Formula & Symmetry & Method & Result \\
\hline
La2Ni4GaSb3 & P-4m2 & r2SCAN & unscreened Drude plasma frequency ħω_p 4.01 eV; minimum unscreened plasma energy over polarizations 3.26 eV; lowest plasmon energy ħω_pl 14.76 eV; solar absorptance of an opaque sample 49 %; light transmittance τ_v of a 10 nm layer 32 %; hyperbolic window width 0.00 eV \\
C40H24N2Ni2O10 & P-1 & r²SCAN+rVV10 & K/G 2.65; longitudinal speed of sound 3.79 km s⁻¹; S-wave velocity V_S 1.90 km s⁻¹; mean acoustic wave velocity 2.13 km s⁻¹; Debye temperature 283 K; minimum lattice thermal conductivity 0.84 W m-1 K-1 \\